monoclinic Li5YS4 (P2/m), element: Li / harmonic phonons in HSE06 (as a correction to r2SCAN's) / root-mean-square displacement of Li along one axis at 0 K by HSE06: 0.0995 Å / root-mean-square displacement of Li along one axis at 298 K by HSE06: 0.164 Å